## Sc5SeS4 [R-3m]
r2SCAN results
CIELAB lightness L*: 82
a* value: -5
color parameter b*: 44
C*: 45

## Sr2SbO2Te2 [C2/m]
r2SCAN+rVV10 results
CIELAB lightness L*: 58
a* value: 6
color parameter b*: 2
C*: 7

## In6MgBa [P4/mmm, no. 123]
r2SCAN results
CIELAB lightness L*: 85
a* value: 1
color parameter b*: -1
C*: 2

## Zn2Pt [Cmcm, no. 63]
r2SCAN results
CIELAB lightness L*: 82
a* value: 2
color parameter b*: 13
C*: 13

## Hf4Ni3As8 [P-4m2]
r2SCAN results
CIELAB lightness L*: 79
a* value: 1
color parameter b*: 4
C*: 4

## Cu4LaP3 [P4/mmm, no. 123]
r2SCAN results
CIELAB lightness L*: 68
a* value: 12
color parameter b*: 4
C*: 12

## Hf3Ni2Zn3 [P-62m]
r2SCAN results
CIELAB lightness L*: 78
a* value: 2
color parameter b*: 2
C*: 3

## La2IrCuGe4 [Amm2]
r2SCAN results
CIELAB lightness L*: 75
a* value: 1
color parameter b*: 3
C*: 4

## Mo13Ta3 [Amm2, no. 38]
r2SCAN results
CIELAB lightness L*: 81
a* value: 0.00
color parameter b*: -1
C*: 1

## Sc3In3TiS8 [R-3m]
r2SCAN results
CIELAB lightness L*: 62
a* value: 5
color parameter b*: -4
C*: 6

## AlMgY [P63/mmc, no. 194]
r2SCAN results
CIELAB lightness L*: 80
a* value: 2
color parameter b*: -2
C*: 3

## Pt3Nb12Ta [Pmmm, no. 47]
r2SCAN results
CIELAB lightness L*: 85
a* value: 0.00
color parameter b*: 1
C*: 1

## Sn4Ag3PdLa2 [P-4m2, no. 115]
r2SCAN results
CIELAB lightness L*: 78
a* value: 1
color parameter b*: 4
C*: 4

## Pt4RhNb [C2/m, no. 12]
r2SCAN results
CIELAB lightness L*: 84
a* value: -2
color parameter b*: 1
C*: 3

## antiperovskite AgFe3N
r2SCAN results
CIELAB lightness L*: 75
a* value: 5
color parameter b*: 2
C*: 5

## RhZn2 [Pnma]
r2SCAN results
CIELAB lightness L*: 79
a* value: 1
color parameter b*: 5
C*: 6